Simulation summary

## Ru6AlSi5 (Immm)
r2SCAN results
elastic modulus c44: 80.7 GPa
elastic modulus c55: 190 GPa
elastic modulus c66: 86.4 GPa

## MoNi4Pd (F-43m)
r2SCAN results
elastic modulus c11: 376 GPa
elastic modulus c12: 173 GPa
elastic modulus c44: 129 GPa

## Sr2Rh3 (Cmce)
r2SCAN results
elastic modulus c44: 32.7 GPa
elastic modulus c55: 41.0 GPa
elastic modulus c66: 24.9 GPa

## LaPd2As2 (P4/nmm)
r2SCAN results
elastic modulus c11: 166 GPa
elastic modulus c12: 84.3 GPa
elastic modulus c13: 96.3 GPa
elastic modulus c33: 173 GPa
elastic modulus c44: 45.8 GPa
elastic modulus c66: 29.0 GPa

## BaAlSi4O3N5 (Cmc21)
r2SCAN results
elastic modulus c44: 93.4 GPa
elastic modulus c55: 95.8 GPa
elastic modulus c66: 46.9 GPa

## ZnGa2S4 (P-42m)
r2SCAN results
elastic modulus c11: 89.1 GPa
elastic modulus c12: 53.4 GPa
elastic modulus c13: 39.9 GPa
elastic modulus c33: 83.2 GPa
elastic modulus c44: 44.7 GPa
elastic modulus c66: 58.1 GPa

## Pb2Cu7(AsO4)6 (P-1)
r2SCAN results
elastic modulus c44: 41.8 GPa
elastic modulus c55: 44.7 GPa
elastic modulus c66: 34.5 GPa
elastic modulus c14: 2.2 GPa
elastic modulus c15: 1.9 GPa
elastic modulus c16: 19.2 GPa

## Hf2Mn3Ga (R-3m)
r2SCAN results
elastic modulus c11: 215 GPa
elastic modulus c12: 31.6 GPa
elastic modulus c13: 44.0 GPa
elastic modulus c33: 237 GPa
elastic modulus c44: 78.4 GPa
elastic modulus c14: 5.7 GPa

## Nd2(C2O4)(HPO3)2·4H2O (P-1)
r2SCAN results
elastic modulus c24: 7.2 GPa
elastic modulus c25: 4.1 GPa
elastic modulus c26: -12.9 GPa
elastic modulus c34: 5.3 GPa
elastic modulus c35: 12.1 GPa
elastic modulus c36: -3.5 GPa

## Pr2MgIrO6 (P21/c)
r2SCAN results
elastic modulus c11: 246 GPa
elastic modulus c12: 163 GPa
elastic modulus c13: 114 GPa
elastic modulus c22: 209 GPa
elastic modulus c23: 107 GPa
elastic modulus c33: 297 GPa

## Mg4TeSe3 (R3m)
r2SCAN+rVV10 and r2SCAN results
elastic modulus c11: 73.7 GPa
elastic modulus c12: 35.7 GPa
elastic modulus c13: 31.1 GPa
elastic modulus c33: 79.5 GPa
elastic modulus c44: 13.4 GPa
elastic modulus c14: 6.7 GPa

## KPrPdO3 (C2/m)
r2SCAN results
elastic modulus c11: 213 GPa
elastic modulus c12: 63.7 GPa
elastic modulus c13: 38.3 GPa
elastic modulus c22: 260 GPa
elastic modulus c23: 35.0 GPa
elastic modulus c33: 84.1 GPa

## Y6Co2Al (Immm)
r2SCAN results
elastic modulus c11: 95.6 GPa
elastic modulus c12: 30.0 GPa
elastic modulus c13: 36.9 GPa
elastic modulus c22: 87.5 GPa
elastic modulus c23: 34.2 GPa
elastic modulus c33: 95.7 GPa

## K2AgBi (Cmcm)
r2SCAN+rVV10 results
elastic modulus c11: 38.3 GPa
elastic modulus c12: 8.9 GPa
elastic modulus c13: 6.1 GPa
elastic modulus c22: 35.4 GPa
elastic modulus c23: 18.6 GPa
elastic modulus c33: 31.9 GPa

## CaAl2O4 (P21)
r2SCAN results
elastic modulus c46: 3.6 GPa

## Ba3Te4O11 (P-1)
r2SCAN results
elastic modulus c11: 55.5 GPa
elastic modulus c12: 25.8 GPa
elastic modulus c13: 23.4 GPa
elastic modulus c22: 54.0 GPa
elastic modulus c23: 11.5 GPa
elastic modulus c33: 75.7 GPa

## Hf3NbC4 (Cmmm)
r2SCAN results
elastic modulus c44: 198 GPa
elastic modulus c55: 222 GPa
elastic modulus c66: 198 GPa

## Ba5SrO6 (C2/m)
r2SCAN results
elastic modulus c46: 3.5 GPa

## Mn3Pd3Pt2 (Cmmm)
r2SCAN results
elastic modulus c11: 228 GPa
elastic modulus c12: 151 GPa
elastic modulus c13: 142 GPa
elastic modulus c22: 227 GPa
elastic modulus c23: 124 GPa
elastic modulus c33: 221 GPa

## YMn3Ni2 (Cmmm)
r2SCAN results
elastic modulus c11: 151 GPa
elastic modulus c12: 54.5 GPa
elastic modulus c13: 67.4 GPa
elastic modulus c22: 155 GPa
elastic modulus c23: 66.0 GPa
elastic modulus c33: 207 GPa

## Sc3Zr2Ag3 (Immm)
r2SCAN results
elastic modulus c11: 126 GPa
elastic modulus c12: 67.0 GPa
elastic modulus c13: 77.1 GPa
elastic modulus c22: 141 GPa
elastic modulus c23: 55.8 GPa
elastic modulus c33: 111 GPa

## IrAuIn4 (P4/mmm)
r2SCAN results
elastic modulus c11: 137 GPa
elastic modulus c12: 77.3 GPa
elastic modulus c13: 78.4 GPa
elastic modulus c33: 126 GPa
elastic modulus c44: 30.9 GPa
elastic modulus c66: 27.9 GPa

## TbPt2Si2 (I4/mmm)
r2SCAN results
remark: elastically unstable
elastic modulus c11: 226 GPa
elastic modulus c12: 74.2 GPa
elastic modulus c13: 148 GPa
elastic modulus c33: 267 GPa
elastic modulus c44: 74.8 GPa
elastic modulus c66: -11.3 GPa

## CaPd7Sb2 (I4/mmm)
r2SCAN results
elastic modulus c11: 137 GPa
elastic modulus c12: 110 GPa
elastic modulus c13: 112 GPa
elastic modulus c33: 153 GPa
elastic modulus c44: 52.7 GPa
elastic modulus c66: 43.0 GPa

## CaGaGe3 (P21/m)
r2SCAN results
elastic modulus c46: 3.5 GPa

## Sc4SnC2Te (P-6m2)
r2SCAN results
elastic modulus c11: 186 GPa
elastic modulus c12: 57.4 GPa
elastic modulus c13: 60.4 GPa
elastic modulus c33: 192 GPa
elastic modulus c44: 64.8 GPa

## MnTiTe4 (C2/m)
r2SCAN+rVV10 results
elastic modulus c44: 15.6 GPa
elastic modulus c55: 12.3 GPa
elastic modulus c66: 21.1 GPa
elastic modulus c15: -2.7 GPa
elastic modulus c25: -2.2 GPa
elastic modulus c35: -7.6 GPa

## Pd3Au2Zn4 (C2/m)
r2SCAN results
elastic modulus c46: -11.0 GPa

## Cu6Hg3As4S12 (R3)
r2SCAN results
elastic modulus c11: 99.7 GPa
elastic modulus c12: 46.4 GPa
elastic modulus c13: 38.3 GPa
elastic modulus c33: 105 GPa
elastic modulus c44: 21.1 GPa
elastic modulus c14: -6.4 GPa

## Ti4NbC4 (I4/m)
r2SCAN results
elastic modulus c16: 16.0 GPa

## Ca2Ru2Ge2C (C2/m)
r2SCAN results
elastic modulus c11: 189 GPa
elastic modulus c12: 56.2 GPa
elastic modulus c13: 36.8 GPa
elastic modulus c22: 172 GPa
elastic modulus c23: 58.5 GPa
elastic modulus c33: 139 GPa

## Ba2MnTe2F2 (P-4m2)
r2SCAN+rVV10 results
elastic modulus c11: 85.6 GPa
elastic modulus c12: 24.8 GPa
elastic modulus c13: 36.4 GPa
elastic modulus c33: 47.7 GPa
elastic modulus c44: 30.5 GPa
elastic modulus c66: 21.3 GPa